Formula & Symmetry & Case & Functional & Result \\
\hline
MgO & Fm-3m & aluminum-lithium pair ($\mathrm{Al_{Mg}}$–$\mathrm{Li_{Mg}}$) & HSE06 & μ$_{spin}$(q = +1) 1 μB; μ$_{spin}$(q = 0) 0 μB \\
AlSb & P42/mnm & - & r2SCAN+rVV10 & average on-site IFC (Al) 129 N/m; average on-site IFC (Sb) 143 N/m \\
Al$_8$Ta$_6$O$_{27}$F & P1 & - & r2SCAN shifted to the HSE06 gap & long-wavelength index of refraction 2.13; high-frequency relative permittivity 4.54; refractive index at 589 nm 1.82; long-wavelength Δn 0.070; Δn(589 nm) 0.093; optical absorption edge at 1 μm⁻¹ (direct transitions only) 1.41 eV \\
Y$_3$ScIn$_{12}$ & P4/mmm & - & r2SCAN & 5p orbital population per In atom (occupied states) 2.0; centre of gravity of the occupied In 5p states with respect to the Fermi energy -3.24 eV \\
Y$_3$RhPt$_2$In$_3$ & P-62m & - & r2SCAN & 450 nm reflectance 50 %; 550 nm reflectance 42 %; 633 nm reflectance 47 %; 650 nm reflectance 47 % \\
SrCo$_2$GaN & Cmcm & - & r2SCAN & absolute value of the nuclear quadrupole coupling constant of cobalt 46.3 MHz; Co NQR frequency ν$_{NQR}$ (highest line) 9.49 MHz; Ga-site V$_{zz}$ 8.58 ×10²¹ V/m²; Ga quadrupolar asymmetry parameter η$_Q$ 0.10; absolute value of the nuclear quadrupole coupling constant of gallium 35.5 MHz; Ga NQR frequency ν$_{NQR}$ (highest line) 17.8 MHz \\
CaPt$_4$Sn & F-43m & 119Sn Mössbauer effect & r2SCAN & isomeric shift of Sn referred to CaSnO$_3$ or SnO$_2$ 2.66 mm/s; quadrupole splitting ΔE$_Q$ of Sn 0.00 mm/s \\
SrPtSb & P-6m2 & (10-11)-oriented surface, terminated by Sb over Sr & r2SCAN+rVV10 & vacuum work function 4.10 eV \\